Simulation summary

C12H8ClN3OS [P-1]
functional: r²SCAN+rVV10
volume of the conventional unit cell: 591.2 Å³
number of formula units Z: 2
volume per atom: 11.37 Å³

tetragonal AgCuSe4SiZn [I-4]
functional: PET-OMat-S (machine-learned potential)
conventional cell volume (16 atoms): 373.6 Å³

KNO3-III
functional: DFT-PBEsol
unit-cell volume (hexagonal axes): 230.2 Å³
number of atoms in the cell: 15

sulvanite Cu3NbTe4 [P-43m]
functional: MACE-MPA-0+D3(BJ) (machine-learned potential)
unit cell volume (Z = 1): 201.6 Å³

Ba3SrMg2Si4O14 [Cm]
functional: DFT-r2SCAN
unit cell volume: 713.8 Å³
number of formula units Z: 2
volume per atom: 14.87 Å³

orthorhombic Br2CdGeSe [Cmcm]
functional: r²SCAN+rVV10
volume of the conventional unit cell: 547.4 Å³
number of formula units Z: 4
volume per atom: 27.37 Å³

monoclinic GeIr3Si3Ti [Pm]
functional: vdW-DF-cx
cell volume (8 atoms): 121.1 Å³
volume per atom: 15.14 Å³

tetragonal SeSiTi [P4/nmm]
functional: DFT-PBEsol
volume of the unit cell: 94.50 Å³
number of atoms in the cell: 6

tetragonal PtRu [P4/mmm]
functional: DFT-HSE06
volume of the conventional unit cell: 28.25 Å³
number of atoms in the cell: 2

eta-TiNi3 [P63/mmc]
functional: DFT-HSE06
unit-cell volume: 181.1 Å³
number of formula units Z: 4

Cu2ZnSiS4 [Ama2]
functional: MACE-MPA-0 (machine-learned potential)
volume of the unit cell: 589.6 Å³
number of formula units Z: 4

tetragonal MoN3TiZr [I4mm]
functional: DFT-PBEsol
unit-cell volume (Z = 2): 125.0 Å³

NbN [Fm-3m]
functional: MACE-MPA-0 (machine-learned potential)
unit cell volume (Z = 4): 88.15 Å³

hexagonal HI2K [P6_3/mmc]
functional: r²SCAN+D3(BJ)
unit-cell volume: 354.1 Å³
number of atoms in the cell: 8
volume per atom: 44.26 Å³

tetragonal SSeZn2 [P-4m2]
functional: Stillinger-Weber (force field)
volume of the conventional unit cell: 85.91 Å³
number of formula units Z: 1

orthorhombic O3S3W2 [Fmmm]
functional: DFT-PBEsol
conventional cell volume: 597.6 Å³
number of formula units Z: 4
volume per atom: 18.67 Å³